formula & space group & theory & unit-cell volume [Å³] & number of atoms in the cell \\
\hline
CaAgSF & Pccm & r²SCAN & 276.3 & 16 \\